Simulation summary

According to PET-OMAD-S (machine-learned potential), Cu2AgVTe4 (P-42m) (remark: doubtful: the cell and its end members may not have kept one structure) has a ΔH_mix relative to Cu3VTe4 (P-43m) and Ag3VTe4 (P-43m) of -2.334 meV atom⁻¹.